Calculated properties

Calculations on Sc2V2O7 in Fd-3m with r²SCAN+U yield a convex hull distance ΔE_hull of 56 meV atom⁻¹ and a ρ of 4.43 g cm⁻³.
With DFT (r2SCAN), we obtain for ErCu2Ga2 in P4/nmm a bulk modulus K of 108 GPa.
With DFT (r2SCAN), we obtain for Ni7MgB3 in I4_1/amd a DOS(EF) of 0.51 per eV per atom.
With r²SCAN+U, we obtain for CrCoO4 in Cmcm an electric field gradient Vzz at Co of 8.94 ×10²¹ V/m², an EFG asymmetry parameter η at the Co site of 0.47, an absolute value of eQV_zz/h at the cobalt nucleus of 90.8 MHz, a position of the highest-frequency peak in the cobalt NQR spectrum of 19.0 MHz, an electric field gradient Vzz at Cr of -1.58 ×10²¹ V/m² and an EFG asymmetry parameter η at the Cr site of 0.82.
Calculations on AlAuZr4N2 in P-6m2 with DFT (r2SCAN) yield a bulk modulus K of 160 GPa.
With DFT (r2SCAN), we obtain for NpHgK2O6 in C2/m a volume per atom of 16 Å³/atom.
Calculations on CrWV6 in Cmmm with DFT (r2SCAN) yield a magnitude of the Cr spin magnetic moment with spin-orbit coupling of 1.48 μ_B.
With DFT (r2SCAN), we obtain for Ca3Au3Zn8 in Immm a L* of 85, an a* coordinate in CIELAB color space of 2, a b* of 2 and a C*ab of 3.